Within spin-polarised G0W0@r2SCAN (with r2SCAN+U's spin-orbit coupling added), Co2O3 (I-4m2) (start: r²SCAN) is found to have a spin–orbit-corrected G₀W₀(r²SCAN) bandgap of 1.51 eV, an exchange splitting of the conduction band edge from G0W0 on top of r2SCAN including spin-orbit coupling of 0.00 eV and an onset of unoccupied d states measured from the conduction band bottom (G0W0+SOC, r2SCAN starting point) of 0.00 eV.